First-principles data

formula & space group & case & method & remark & result & experiment \\
\hline
RbMnGaF6 & P312 & - & r2SCAN+U & - & principal component of the electric field gradient at the fluorine site 7.60 ×10²¹ V/m²; F quadrupolar asymmetry parameter η$_Q$ 0.58 & - \\
Ni$_2$IrZnB & P4/mmm, tetragonal & - & DFT-r2SCAN & - & CIELAB lightness 80; redness (a*) 0.00; b* value 7; chroma (C*$_{ab}$) 7 & - \\
Ta8Rh & I4/mmm & - & DFT-r2SCAN & - & ρ$_a$(300 K) 35 μΩ cm; c-axis resistivity at 300 K 14 μΩ cm & - \\
film of orthorhombic Pb$_3$O$_4$(110) on cubic Si(111) & - & - & r2SCAN+rVV10 & - & shortest nearest-neighbor distance across the interface 1.62 Å & - \\
Pnma LaYO3(100) on Ia-3 Dy2O3(110) & - & - & r2SCAN+rVV10 & - & interfacial work of separation 1.46 J/m²; shortest nearest-neighbor distance across the interface 2.13 Å; interfacial dipole 0.655 eV & - \\
Ca2Al2Se5 & P-3m1 & - & r2SCAN+rVV10 & - & formation energy -1.52 eV per atom & - \\
La$_3$InCrS$_7$ & P1, triclinic & - & DFT-r2SCAN & - & ΔE$_{hull}$ 28 meV/atom; cohesion energy 5.09 eV per atom; theoretical density 4.69 g cm⁻³ & - \\
Sr2BiAlSe5 & Cmc21 & - & DFT-HSE06 & - & calculated minimum direct band gap 2.58 eV; calculated fundamental gap including spin–orbit effects 1.77 eV; calculated direct gap E$_g$,dir with spin-orbit coupling included 2.00 eV & - \\
Sr$_4$(BO$_3$)$_2$(O$_2$) & P$\bar{1}$, triclinic & - & DFT-r2SCAN & - & electron effective mass along a direction 7° from [100] 0.51 m_e; electron effective mass m$_e$* at 3° to [01$\bar{1}$] 0.71 m_e; electron effective mass m$_e$* at 16° to [011] 2.0 m_e & - \\
Al$_3$Ru deposited on a-SiO$_2$ & - & - & r2SCAN with HSE06 band edges & a learned potential made the glass; doubtful & hole barrier height 5.35 eV & - \\
Sr$_2$AgP & R$\bar{3}$m, rhombohedral & - & PET-OMat-S (machine-learned potential) & - & lowest optical-branch frequency at the BZ center (negative for an imaginary mode) 60.28 cm^-1; mean κ$_{lat}$ (T = 300 K) 0.788 W m⁻¹ K⁻¹; in-plane (⊥ c) lattice thermal conductivity at 300 K 0.856 W m⁻¹ K⁻¹; c-axis phonon thermal conductivity κ$_{ph}$ at T = 300 K 0.652 W m⁻¹ K⁻¹; Tr(κ$_L$)/3 at 300 K with zero isotopic mass variance 0.789 W m⁻¹ K⁻¹ & - \\
Sr3P6O6N8 & P-3 & at 300 K & DFT-r2SCAN & - & lattice component of thermal conductivity (κ$_l$) 3.2 W m⁻¹ K⁻¹; κ$_{lat}$ without phonon-isotope scattering 3.2 W m⁻¹ K⁻¹; lattice thermal conductivity of a polycrystal with 100 nm grains 2.5 W m⁻¹ K⁻¹; phonon thermal diffusivity 1.5 mm²/s; C$_V$ 2.10 MJ/(m³ K); heat-capacity-weighted anharmonic linewidth-to-frequency ratio in percent 1.6 & - \\
C$_6$H$_{10}$N$_4$O & P$\bar{1}$, triclinic & - & HSE06+D3 & - & calculated direct gap E$_g$,dir 5.174 eV & - \\
SrPdP$_6$ & C2/m, monoclinic & - & DFT-HSE06 & - & calculated electronic band gap 0.53 eV & - \\
Hf$_3$NbC$_2$N$_2$ & R$\bar{3}$m, rhombohedral & - & r2SCAN with the coupling to phonons & - & Sommerfeld constant γ from r2SCAN 9.02 mJ/(mol K²) & - \\
Cr8O21 & P-1 & - & r2SCAN+U & - & formation energy -1.69 eV per atom & formation enthalpy = -4677.7 kJ/mol (298 K) \\